Computed values

Formula	Space group	Method	Result
Ag3MgLa4	Pmmm	r2SCAN	energy above the ground-state hull 21 meV per atom; crystal binding energy relative to isolated atoms 3.47 eV atom⁻¹; Fermi-level density of states 0.84 per eV per atom; γ_bare 15.92 mJ/(mol K²); crystallographic density Dx 6.56 g/cm3
CaCo2O6	P-31m	PBEsol+DMFT	γ 89.352 mJ/(mol K²)
Sc5Te	P4/mmm	r2SCAN	energy above the ground-state hull 87 meV per atom; crystal binding energy relative to isolated atoms 4.11 eV atom⁻¹; Fermi-level density of states 0.92 per eV per atom; γ_bare 12.96 mJ/(mol K²); crystallographic density Dx 4.05 g/cm3; energy of formation including the spin-orbit interaction -0.374 eV atom⁻¹
TlNa5F8	I-4	r2SCAN	S_vib at 50 K 31 J/(mol K); S_vib at 100 K 108 J/(mol K); S_vib at 200 K 266 J/(mol K); S_vib at 298 K 385 J/(mol K); S_vib at 600 K 615 J/(mol K); S_vib at 1000 K 791 J/(mol K)